1. AgPd$_4$Sr$_2$Sb$_3$ [#115]: DFT (r2SCAN) spectral extent of optical hyperbolicity 0.00 eV, mean imaginary dielectric constant ε₂ due to interband transitions at wavelengths of 800 to 2500 nm 22
2. AgLa$_5$ [#123]: DFT (r2SCAN) spectral extent of optical hyperbolicity 0.00 eV, mean imaginary dielectric constant ε₂ due to interband transitions at wavelengths of 800 to 2500 nm 45
3. Zn$_6$AgNi$_5$ [#65]: DFT (r2SCAN) spectral extent of optical hyperbolicity 0.00 eV, mean imaginary dielectric constant ε₂ due to interband transitions at wavelengths of 800 to 2500 nm 20
4. Pt$_4$NbMg$_3$ [#123]: DFT (r2SCAN) spectral extent of optical hyperbolicity 0.00 eV, mean imaginary dielectric constant ε₂ due to interband transitions at wavelengths of 800 to 2500 nm 42
5. Mg4PtAu2 [R-3m]: DFT (r2SCAN) spectral extent of optical hyperbolicity 0.00 eV, mean imaginary dielectric constant ε₂ due to interband transitions at wavelengths of 800 to 2500 nm 34
6. Mn2Ni9As [P4/mmm]: DFT (r2SCAN) spectral extent of optical hyperbolicity 0.00 eV, mean imaginary dielectric constant ε₂ due to interband transitions at wavelengths of 800 to 2500 nm 39
7. Ti6Sn2Sb [P-62m]: DFT (r2SCAN) spectral extent of optical hyperbolicity 0.00 eV, mean imaginary dielectric constant ε₂ due to interband transitions at wavelengths of 800 to 2500 nm 40
8. CuPd$_4$Mo [#47]: DFT (r2SCAN) spectral extent of optical hyperbolicity 0.00 eV, mean imaginary dielectric constant ε₂ due to interband transitions at wavelengths of 800 to 2500 nm 54
9. GaCu$_2$La [#166]: DFT (r2SCAN) spectral extent of optical hyperbolicity 0.00 eV, mean imaginary dielectric constant ε₂ due to interband transitions at wavelengths of 800 to 2500 nm 33
10. MgNbIr2 [P4/mmm]: DFT (r2SCAN) spectral extent of optical hyperbolicity 0.00 eV, mean imaginary dielectric constant ε₂ due to interband transitions at wavelengths of 800 to 2500 nm 18
11. Rh$_2$BiTe$_2$ [#194]: r2SCAN+rVV10 spectral extent of optical hyperbolicity 0.00 eV, mean imaginary dielectric constant ε₂ due to interband transitions at wavelengths of 800 to 2500 nm 41
12. Sn$_4$Y [#74]: DFT (r2SCAN) spectral extent of optical hyperbolicity 0.00 eV, mean imaginary dielectric constant ε₂ due to interband transitions at wavelengths of 800 to 2500 nm 82
13. RhNb$_4$Ti$_4$ [#139]: DFT (r2SCAN) spectral extent of optical hyperbolicity 0.00 eV, mean imaginary dielectric constant ε₂ due to interband transitions at wavelengths of 800 to 2500 nm 62
14. Sn$_4$Zn$_3$AgLa$_2$ [#115]: DFT (r2SCAN) spectral extent of optical hyperbolicity 0.00 eV, mean imaginary dielectric constant ε₂ due to interband transitions at wavelengths of 800 to 2500 nm 38
15. SnPt$_6$Sr$_2$Si [#12]: DFT (r2SCAN) spectral extent of optical hyperbolicity 0.00 eV, mean imaginary dielectric constant ε₂ due to interband transitions at wavelengths of 800 to 2500 nm 32
16. Au$_3$Mg$_5$ [#193]: DFT (r2SCAN) spectral extent of optical hyperbolicity 0.00 eV, mean imaginary dielectric constant ε₂ due to interband transitions at wavelengths of 800 to 2500 nm 65
17. Al$_2$Zn$_7$Sr$_3$ [#166]: DFT (r2SCAN) spectral extent of optical hyperbolicity 0.00 eV, mean imaginary dielectric constant ε₂ due to interband transitions at wavelengths of 800 to 2500 nm 52
18. Ga$_4$Au$_3$Cu$_7$ [#12]: DFT (r2SCAN) spectral extent of optical hyperbolicity 0.00 eV, mean imaginary dielectric constant ε₂ due to interband transitions at wavelengths of 800 to 2500 nm 31
19. La2AuZn [Pmma]: DFT (r2SCAN) spectral extent of optical hyperbolicity 0.00 eV, mean imaginary dielectric constant ε₂ due to interband transitions at wavelengths of 800 to 2500 nm 34
20. Rh$_3$Sc$_2$Y$_3$ [#63]: DFT (r2SCAN) spectral extent of optical hyperbolicity 0.00 eV, mean imaginary dielectric constant ε₂ due to interband transitions at wavelengths of 800 to 2500 nm 39
21. Al$_2$Pt$_8$Ge [#12]: DFT (r2SCAN) spectral extent of optical hyperbolicity 0.00 eV, mean imaginary dielectric constant ε₂ due to interband transitions at wavelengths of 800 to 2500 nm 46
22. CuNi$_2$La [#166]: DFT (r2SCAN) spectral extent of optical hyperbolicity 0.00 eV, mean imaginary dielectric constant ε₂ due to interband transitions at wavelengths of 800 to 2500 nm 40
23. Al$_{12}$Pd$_7$Ba$_2$ [#174]: DFT (r2SCAN) spectral extent of optical hyperbolicity 0.00 eV, mean imaginary dielectric constant ε₂ due to interband transitions at wavelengths of 800 to 2500 nm 36
24. Sc2Ir3Si [R-3m]: DFT (r2SCAN) spectral extent of optical hyperbolicity 0.00 eV, mean imaginary dielectric constant ε₂ due to interband transitions at wavelengths of 800 to 2500 nm 41